Simulation summary

With DFT-r2SCAN, we obtain for YPd8Ag2 in No. 12 a volume-normalized absorption cross section of a small nanosphere in water (400–700 nm) of 17 μm²/μm³ and a volume-normalized absorption cross section of a small nanosphere in water (700–1350 nm) of 4.8 μm²/μm³.